Calculated properties

tetragonal YZr₂N₃ (space group #139) (-1% (001) biaxial strain) was studied in GGA-PBEsol, where its lowest optical phonon at the zone centre (negative if imaginary) equals 178.0 cm⁻¹.
CsCuIBr6 (space group P1) was studied in r²SCAN+rVV10, where its electrons per atom (filled shells, Br 4p) equals 5.4 and its band centre from the valence band top (filled shells, Br 4p) equals -1.80 eV.
Within r²SCAN, monoclinic CsC₄O₂N₂H₃S (space group #12) is found to have a mean on site force constant (Cs) of 26 N/m, a mean on site force constant (C) of 796 N/m, a mean on site force constant (O) of 399 N/m, a mean on site force constant (N) of 793 N/m, a mean on site force constant (H) of 232 N/m and a mean on site force constant (S) of 198 N/m.
hexagonal TlPuO₂(CO₃) (space group #194) was studied in r²SCAN shifted to the HSE06 gap, where its refractive index at 589 nm (across c) equals 1.80 and its refractive index at 589 nm (along c) equals 1.98.
Within HSE, triclinic Sn₂TeS₃Cl₂ (space group #1) is found to have a theoretical band gap of 0.3 eV.
Within r²SCAN, rhombohedral BaRhZn₂ (space group #166) is found to have an energy of formation of -0.4 eV/atom.
Within r²SCAN, V2GaSn2 (space group Cmce) is found to have an elastic constant (C44) of 67.4 GPa, an elastic constant (C55) of 72.5 GPa and an elastic constant (C66) of 62.9 GPa.
Within r²SCAN+rVV10, P63/mmc Zr2InN(0001) on R-3c Ga2O3(0001) is found to have a shortest distance across of 2.10 Å and an interface dipole of 0.69 eV.
Within AMSET without the carriers' screening of phonons (r²SCAN's bands fitted to HSE06's, with spin-orbit coupling), La3BiO7 (space group Cmcm) is found to have a mobility of holes at 900 K by AMSET of 0.0 cm²/(V s), a peak power factor with holes at 900 K by AMSET of 1.2 μW/(cm K²), a Seebeck coefficient with 10¹⁹ holes per cm³ at 900 K by AMSET of 560 μV/K, a peak figure of merit with holes at 900 K for an assumed lattice of 0.10, a mobility of holes at 900 K by AMSET along the second-best axis of 0.0 cm²/(V s) and a rate at which polar phonons scatter holes in the pure crystal at 900 K of 1304.6 per ps.
SrNiSi2 (space group C2/m) was studied in MS-PBEl, where its volume equals 19 Å³/atom.
The F(N) defect in wurtzite gallium nitride (space group #186) was studied in HSE, where its transition level above valence band (+2/0) equals 2.68 eV and its transition level below conduction band (+2/0) equals 0.51 eV.
monoclinic (NO₂)ClO₄ (space group #15) was studied in r²SCAN+rVV10, where its nearest neighbours (N–O) equals 1.12 Å and its nearest neighbours (Cl–O) equals 1.44 Å.
NiAs-type lanthanum monoiodide(0001) (a half layer of I termination above La) was studied in r²SCAN+rVV10, where its outer atoms move out from slab middle (I) equals -0.01 Å.
cubic Ga₄AsP₃ (space group #215) was studied in r²SCAN, where its mean lattice thermal conductivity at 300 K equals 49.96 W/(m K) and its mean lattice thermal conductivity at 300 K with a single isotope of each element equals 52.05 W/(m K).
Within r²SCAN, monoclinic molybdenum diarsenide(101̄) (space group #12) (As termination above As and Mo) is found to have a surface energy of 1.0 J/m2.
Within r²SCAN, InPO4 (space group I41/amd) (at 600 K) is found to have a lattice thermal conductivity within one 100 nm grain (a) of 3.1 W/(m K), a lattice thermal conductivity within one 100 nm grain (b) of 3.1 W/(m K) and a lattice thermal conductivity within one 100 nm grain (c) of 4.4 W/(m K).
K2LiMnO4 (space group C2/m) was studied in r²SCAN+U, where its rms displacement at 298 K (Mn, a) equals 0.097 Å, its rms displacement at 298 K (Mn, b) equals 0.092 Å, its rms displacement at 298 K (Mn, c) equals 0.081 Å, its rms displacement at 298 K (O, a) equals 0.137 Å, its rms displacement at 298 K (O, b) equals 0.126 Å and its rms displacement at 298 K (O, c) equals 0.120 Å.
Within r²SCAN+rVV10, orthorhombic Ba₅SrAs₄ (space group #71) is found to have a field gradient Vzz (Sr) of 10.6 ×10²¹ V/m², a field gradient's asymmetry (Sr) of 0.15, a quadrupole coupling size (Sr) of 78.3 MHz and a highest NQR line (Sr) of 13.0 MHz.
monoclinic Tl₂CeP₂S₇(001) (space group #14) (TlS termination above P) was studied in r²SCAN+rVV10, where its empty surface states below conduction bottom equals 0.22 eV and its tensile surface stress averaged over directions equals 0.4 N/m.
tetragonal ScHfZnGa (space group #99) was studied in r²SCAN, where its mean Bader charge (Sc) equals 1.39 e, its mean Bader charge (Hf) equals 1.01 e, its mean Bader charge (Zn) equals -1.12 e and its mean Bader charge (Ga) equals -1.28 e.
Within GGA-PBEsol, tetragonal ZrGaSi₂ (space group #139) is found to have a volume of 16 Å³/atom.
Within HSE06+D3(BJ), the Cd(In) defect in Bi2Te3-type indium(III) telluride (1 in every 14 substituted) is found to have a substitution energy of 0.4 eV.
Within GGA-PBEsol, orthorhombic Fe₃Pd₅ (space group #65) is found to have a mean spin polarisation of a current that phonons alone scatter of 93 %, a largest spin polarisation along any direction of a current that phonons alone scatter of 95 %, a size of the mean spin polarisation of a current that phonons alone scatter of 93 % and a phonon-limited resistivity at 300 K along the best direction of 2.70 μΩ cm.
Within r²SCAN shifted to the HSE06 gap + spin-orbit coupling, orthorhombic K₃AlBi₂ (space group #72) is found to have a theoretical onset above band gap of 0.20 eV, an onset of direct absorption at 10 per μm of 1.43 eV, a direct absorption at 589 nm of 23 per μm and an efficiency of an ideal solar cell 0.5 μm thick by direct absorption of 14.7 %.
Within r²SCAN+U, rhombohedral AlCrV₂O₆ (space group #146) is found to have a net moment of 0.1 μB/atom.
The O(As) defect in monoclinic Ba₂CaAl₂As₄ (space group #12) (4i site at (0.47, 0, 0.25), under the growth conditions most favorable for the defect) was studied in r²SCAN+rVV10 with HSE06 band edges, where its formation energy with Fermi level in mid gap equals 1.12 eV.
Within HSE06 + spin-orbit coupling, the interface of InP with In₀.₈₇₅Ga₀.₁₂₅As₀.₅₆₂₅P₀.₄₃₇₅ on a (110) InP substrate is found to have an electron barrier from the first layer into the second of -0.223 eV, a hole barrier from the first layer into the second of -0.336 eV, a theoretical first layer's gap of 1.384 eV and a theoretical second layer's gap of 0.824 eV.
Within r²SCAN+rVV10, triclinic MgGaAlTe₃Se (space group #1) (for T = 300 K) is found to have a lattice thermal conductivity within one 100 nm grain (a) of 2.6 W/(m K), a lattice thermal conductivity within one 100 nm grain (b) of 2.6 W/(m K) and a lattice thermal conductivity within one 100 nm grain (c) of 3.2 W/(m K).
Within r²SCAN, monoclinic Cu₂InSe₂S (space group #9) is found to have a field gradient Vzz (In) of -3.71 ×10²¹ V/m², a field gradient's asymmetry (In) of 0.96, a quadrupole coupling size (In) of 69.3 MHz, a highest NQR line (In) of 10.6 MHz, a field gradient Vzz (S) of 4.80 ×10²¹ V/m² and a field gradient's asymmetry (S) of 0.09.
Zr2TeSe2 (space group Immm) was studied in r²SCAN+rVV10, where its electrons per atom (filled shells, Se 4p) equals 4.5 and its band centre from the Fermi level (filled shells, Se 4p) equals -4.39 eV.
monoclinic CaCuF₅ (space group #15) was studied in HSE, where its theoretical band gap equals 3.6 eV.
Within rev-vdW-DF2, monoclinic Na₇Co₂O₆ (space group #15) is found to have a spin moment of Co of 2.35 μB and a spin moment of O of 0.27 μB.